Within r2SCAN meta-GGA, RbCuAm2S4 [Cmcm] is found to have a Rb-site V_zz of -1.75 ×10²¹ V/m², a (V_xx − V_yy)/V_zz at the Rb site of 0.61, an absolute value of eQV_zz/h at the rubidium nucleus of 5.66 MHz, a highest zero-field quadrupole resonance frequency of the Rb nuclei of 3.00 MHz, a Cu-site V_zz of -1.88 ×10²¹ V/m² and a (V_xx − V_yy)/V_zz at the Cu site of 0.76.